Simulation summary

PBEsol predicts that Ba2InSbSe5 (space group Cmc21) has a unit-cell volume (36 atoms) of 1049 Å³ and a volume per atom of 29.14 Å³.
PBEsol predicts that AgCuZn₂ (space group Pmmn) has a unit-cell volume (Z = 2) of 110.3 Å³.
r2SCAN gives Al₇Au₄Y₃ (space group C2/m) a unit-cell volume of 532.6 Å³ and a number of formula units Z of 2.
rev-vdW-DF2 predicts that Ge₂In₂O₅ (space group P-3m1) has a unit-cell volume of 122.8 Å³ and a number of formula units Z of 1.
r2SCAN gives ClIRb₂ (space group R-3m) a unit-cell volume (hexagonal axes) of 514.1 Å³, a number of formula units Z of 3 and a volume per atom of 42.84 Å³.
PBEsol predicts that KCl2F (space group P4/mmm) has a unit-cell volume of 96.09 Å³ and a number of atoms in the cell of 4.
PBEsol gives CaPb₄Pd (space group Cmcm) a unit-cell volume (Z = 4) of 646.1 Å³.
r2SCAN+rVV10 gives AsO₂Tl (space group Pbcm) a unit-cell volume of 287.2 Å³, a number of atoms in the cell of 16 and a volume per atom of 17.95 Å³.
LDA predicts that Cu (space group Fm-3m) has a unit-cell volume (4 atoms) of 43.59 Å³ and a volume per atom of 10.90 Å³.
r2SCAN gives GaO₆Sc₃ (space group R-3) a unit-cell volume (hexagonal axes, Z = 6) of 681.6 Å³ and a volume per atom of 11.36 Å³.
HSE06 gives Au₂S₄SiSr (space group I222) a unit-cell volume of 390.3 Å³ and a number of formula units Z of 2.
r2SCAN predicts that RuSSe (space group P2₁3) has a unit-cell volume (12 atoms) of 195.4 Å³ and a volume per atom of 16.28 Å³.
PET-OMAD-S (machine-learned potential) predicts that elemental tin (space group Cmcm) has a unit-cell volume (24 atoms) of 903.2 Å³ and a volume per atom of 37.63 Å³.
PET-OMat-S (machine-learned potential) gives Ga4Sb3As (space group P-43m) a unit-cell volume of 227.3 Å³, a number of atoms in the cell of 8 and a volume per atom of 28.41 Å³.
r2SCAN gives Ag₂Ga₂SSe₃ (space group C2) a unit-cell volume of 382.4 Å³, a number of atoms in the cell of 16 and a volume per atom of 23.90 Å³.
r2SCAN predicts that Cr₂F₆Li (space group P4₂nm) has a unit-cell volume (Z = 2) of 201.2 Å³ and a volume per atom of 11.18 Å³.
PET-OMAD-S (machine-learned potential) gives CuInPd₂ (space group P-6m2) a unit-cell volume (4 atoms) of 62.45 Å³ and a volume per atom of 15.61 Å³.
r2SCAN predicts that PSc₆Se₂Te₃ (space group C2/m) has a unit-cell volume of 542.9 Å³ and a number of atoms in the cell of 24.
MACE-MPA-0 (machine-learned potential) gives SnGeO2S2 (space group Cmmm) a unit-cell volume of 195.3 Å³ and a number of formula units Z of 2.
PBEsol gives Cd₄PbS₅ (space group I4/mmm) a unit-cell volume (20 atoms) of 419.3 Å³.
MACE-MPA-0 (machine-learned potential) gives Al₆NbW (space group C2/m) a unit-cell volume (Z = 2) of 237.3 Å³.
r2SCAN predicts that B₂NaNbO₆ (space group Cc) has a unit-cell volume (Z = 4) of 537.6 Å³.
PET-MAD-S 1.6 (machine-learned potential) gives Al₂InN₇Y₄ (space group R3m) a unit-cell volume (hexagonal axes, 42 atoms) of 524.9 Å³.
PBE gives CrB-type yttrium monosilicide a unit-cell volume of 173.6 Å³, a number of atoms in the cell of 8 and a volume per atom of 21.70 Å³.
r2SCAN gives Na₄O₄Pt (space group I4/m) a unit-cell volume of 234.7 Å³ and a number of formula units Z of 2.
r2SCAN gives AuLaMgP₂ (space group P3m1) a unit-cell volume (Z = 1) of 108.9 Å³.
PBEsol gives Bi₂Ge₂O₇ (space group C2/m) a unit-cell volume (22 atoms) of 326.5 Å³.
r2SCAN gives Ag₂AsLiSe₃Te (space group P1) a unit-cell volume of 208.9 Å³ and a number of formula units Z of 1.
PET-OMat-S (machine-learned potential) gives GeIrNi₃Si₃ (space group Pm) a unit-cell volume (Z = 1) of 105.7 Å³.
HSE06 predicts that Cu₂Mo₃ (space group I4/mmm) has a unit-cell volume (10 atoms) of 141.2 Å³.
r2SCAN+U gives LuO₃₂Ti₇V₁₆ (space group I-42m) a unit-cell volume (112 atoms) of 1250 Å³ and a volume per atom of 11.16 Å³.
PBEsol gives Cs2KOBr (space group P4/mmm) a unit-cell volume of 172.3 Å³, a number of atoms in the cell of 5 and a volume per atom of 34.45 Å³.